Simulation summary

Formula & Symmetry & Method & Result \\
\hline
orthorhombic ordered MnAl1.5In0.5 & Fmmm & PBEsol+DMFT & coefficient of the T-linear term in the electronic heat capacity 43.17 mJ/(mol K²) \\
tetragonal IrPtZnAl & P4mm & r²SCAN & formation energy relative to the convex hull 61 meV/atom; cohesive energy per atom 5.24 eV per atom; electronic DOS g(E_F) 0.19 per eV per atom; band-structure Sommerfeld coefficient γ_band 1.76 mJ/(mol K²); density ρ 14.44 g/cm³; DFT+SOC formation energy -0.742 eV per atom \\